Simulation summary

rVV10 gives Ti₂SSe₃ (Pm) a cell volume V (6 atoms) of 130.8 Å³.
HSE06 hybrid DFT gives LiZnInN₂ (I2₁2₁2₁) a unit cell volume (Z = 4) of 239.8 Å³.
r2SCAN meta-GGA predicts that ErPd₂Si₂ (I4/mmm) has a unit cell volume of 167.1 Å³, a number of atoms in the cell of 10 and a volume per atom of 16.71 Å³.
r2SCAN+U gives Sr₄Ca₄Co₇FeO₂₄ (Cm) a volume of the conventional unit cell of 881.6 Å³ and a number of atoms in the cell of 80.
DFT (PBEsol) gives NaLaTi2O6 (P4/mmm) a unit cell volume of 116.0 Å³ and a number of atoms in the cell of 10.
DFT (PBE) gives TaNb₂CN₂ (P3m1) a cell volume V (6 atoms) of 66.78 Å³.
r2SCAN meta-GGA predicts that Ti3Nb2Si4 (P21/c) has a unit-cell volume of 271.6 Å³ and a number of atoms in the cell of 18.
PET-OMat-S (machine-learned potential) gives MnCr2Se4 (P-1) (remark: doubtful) a cell volume V of 143.1 Å³ and a number of formula units Z of 1.